First-principles data

AlNbO4 [Cmmm]
functional: MACE-MPA-0 (machine-learned potential)
unit cell volume (12 atoms): 128.4 Å³
volume per atom: 10.70 Å³

FeNiB$_2$ [Pmc2$_1$]
functional: WC
unit cell volume (8 atoms): 62.10 Å³

Na$_3$InO$_3$ [Pnma]
functional: DFT (r2SCAN)
unit cell volume: 384.4 Å³
number of atoms in the cell: 28
volume per atom: 13.73 Å³

SnSiC2 [P-4m2]
functional: revPBE
unit cell volume (4 atoms): 53.41 Å³

Sr$_2$Pt$_4$SbAs$_2$ [I$\bar{4}$m2]
functional: DFT (r2SCAN)
unit cell volume (Z = 2): 395.6 Å³
volume per atom: 21.98 Å³

Sr2CaMg6Sb6 [P-31m]
functional: PET-OMat-S (machine-learned potential)
unit cell volume: 452.8 Å³
number of atoms in the cell: 15
volume per atom: 30.19 Å³

TiW$_2$Al$_5$ [P4/mmm]
functional: BEEF-vdW
unit cell volume (8 atoms): 123.2 Å³
volume per atom: 15.39 Å³

Mg2CdSe2Te [Cmc21]
functional: DFT (PBEsol)
unit cell volume (24 atoms): 692.2 Å³

marcasite-type FeSe2 [Pnnm]
functional: DFT (PBE)
remark: doubtful
unit cell volume (6 atoms): 99.98 Å³
volume per atom: 16.66 Å³

LiSbZr$_2$O$_6$ [P4/mmm]
functional: DFT (PBE)
unit cell volume (10 atoms): 139.9 Å³

rock-salt NpSb
functional: DFT (PBEsol)
unit cell volume (8 atoms): 229.0 Å³
volume per atom: 28.62 Å³

GaTaCl$_8$ [P2]
functional: PBE+D3(BJ)
unit cell volume: 276.1 Å³
number of formula units Z: 1
volume per atom: 27.61 Å³